{"formula": "TiRuO4", "sg": "Cmmm", "xc": "DFT (r2SCAN)", "interband absorption onset energy [eV]": 0.41, "solar-weighted absorptance of an optically thick sample [%]": 68, "luminous transmittance T_lum for a 10 nm thin film [%]": 69, "width of the hyperbolic region [eV]": 0.00, "⟨ε2^inter⟩ (800–2500 nm)": 4.3}
{"formula": "CaY2HfN4", "sg": "P2/m", "xc": "DFT (r2SCAN)", "interband absorption onset energy [eV]": 0.92, "solar-weighted absorptance of an optically thick sample [%]": 71, "luminous transmittance T_lum for a 10 nm thin film [%]": 56, "width of the hyperbolic region [eV]": 0.00, "⟨ε2^inter⟩ (800–2500 nm)": 2.6}
{"formula": "AcCuO3", "sg": "Pm-3m", "xc": "DFT (r2SCAN)", "interband absorption onset energy [eV]": 0.72, "negative of the ratio of the real to the imaginary part of the permittivity at 633 nm": 0.47, "solar-weighted absorptance of an optically thick sample [%]": 51, "luminous transmittance T_lum for a 10 nm thin film [%]": 56, "⟨ε2^inter⟩ (800–2500 nm)": 23}
{"formula": "Lu2Nb2O7", "sg": "Fd-3m", "xc": "DFT (r2SCAN)", "interband absorption onset energy [eV]": 0.40, "solar-weighted absorptance of an optically thick sample [%]": 82, "luminous transmittance T_lum for a 10 nm thin film [%]": 80, "⟨ε2^inter⟩ (800–2500 nm)": 2.9}
{"formula": "BiInSe2", "sg": "C2/m", "xc": "r²SCAN+rVV10", "interband absorption onset energy [eV]": 0.68, "solar-weighted absorptance of an optically thick sample [%]": 64, "luminous transmittance T_lum for a 10 nm thin film [%]": 38, "width of the hyperbolic region [eV]": 0.00, "⟨ε2^inter⟩ (800–2500 nm)": 2.9}